Within r²SCAN, the bismuth magnesium hafnium oxide Bi₂MgHfO₆ (space group #14) is found to have a nearest neighbours (Hf–O) of 2.09 Å, a nearest neighbours (Mg–O) of 2.11 Å and a nearest neighbours (Bi–O) of 2.24 Å.
Within HSE06 + SOC, p-type conduction in benitoite-type CaKP₃O₉ is found to have a Seebeck coefficient at 600 K (doping 1e+18 per cm³) of 769 μV/K, a Seebeck coefficient at 600 K (doping 1e+19 per cm³) of 571 μV/K, a Seebeck coefficient at 600 K (doping 1e+20 per cm³) of 372 μV/K and a Seebeck coefficient at 600 K (doping 1e+21 per cm³) of 172 μV/K.
the platinum cadmium antimonide Pt₅CdSb (space group #123) was studied in r²SCAN, where its states at Fermi level with spin-orbit coupling equals 0.40 per eV per atom.
Within r²SCAN, BaZnSe₂O₆ (space group #14) is found to have a strongest Raman line of 857 cm-1, a strongest Raman line percent of area of 28, a strongest Raman line efficiency of 180 ×10⁻⁹ per cm per sr, a total Raman efficiency of 660 ×10⁻⁹ per cm per sr and a mean electronic permittivity of 3.14.
Within MACE-MPA-0 (machine-learned potential), ZrIrGe (space group P-62m) is found to have a volume of 16.9 Å³/atom.
YPd₄Al₈ intermetallic (space group #139) was studied in r²SCAN, where its interband ε2 (0.5 eV) equals 55, its interband ε2 (0.75 eV) equals 30, its interband ε2 (1 eV) equals 32, its interband ε2 (1.25 eV) equals 31, its interband ε2 (1.5 eV) equals 27 and its interband ε2 (2 eV) equals 18.
Eu2SeS3 (space group Imm2) was studied in PBEsol, where its formation energy equals -1.49 eV/atom.
ScPd₁₂In₃ intermetallic (space group #123) was studied in r²SCAN, where its plasma frequency equals 3.97 eV, its rms Fermi velocity equals 3.71 ×10⁵ m/s, its resistivity times mean free path equals 13.5 ×10⁻¹⁶ Ω m², its lowest plasma frequency equals 2.97 eV, its highest plasma frequency equals 4.38 eV and its resistivity times mean free path along best axis equals 11.7 ×10⁻¹⁶ Ω m².
Within HSE06, GeZrO₃ (space group #160) (remark: doubtful: two programs disagree under PBEsol) is found to have a lattice constant a of 5.808 Å, a lattice constant c of 7.347 Å and a mean distance from the Zr site to its 6 nearest neighbours of 2.121 Å.
stannite-type ZnCu₂GeTe₄ (uniaxially strained by +1.5% along [100], zero transverse strain) was studied in PET-MAD-S 1.6 (machine-learned potential), where its lowest optical phonon at the zone centre (negative if imaginary) equals 60.35 cm⁻¹.
Within r²SCAN, the cesium potassium indium hydride Cs₂KInH₆ (space group #225) is found to have an energy above hull of 0.0 meV/atom, a cohesive energy of 2.08 eV/atom and a density of 3.68 g/cm³.
La₂Ir₂Ga intermetallic (space group #15) was studied in r²SCAN, where its nearest neighbours (Ir–Ga) equals 2.61 Å and its nearest neighbours (La–Ir) equals 2.97 Å.
Within r²SCAN+U, KLi₃FeC₆O₁₂ (space group #15) (remark: without LO-TO splitting) is found to have a highest zone-center phonon frequency of 1705 cm-1.
the barium neodymium copper oxide BaNd₂CuO₅ (space group #127) was studied in revPBE (remark: of the electrons alone, at long wavelengths), where its refractive index equals 2.36 and its birefringence equals 0.141.
Within r²SCAN with HSE06 band edges, a La_{Sr} center in strontium gallium niobium oxide Sr₂GaNbO₆ (space group #87) (under the most favorable growth conditions for the defect) (remark: further charges may be stable) is found to have a formation energy with Fermi level in mid gap of -0.95 eV.
a-Si–Al–B–O–N (29.4 at.% Si, 10.1 at.% Al, 2.5 at.% B, 18.6 at.% O and 39.4 at.% N) was studied in r²SCAN+rVV10 (remark: a learned potential made the glass; this method failed its lab check; its conductivities tend to be low), where its Allen-Feldman thermal conductivity at 300 K equals 1.33 W/(m K) and its thermal diffusivity at 300 K equals 0.632 mm²/s.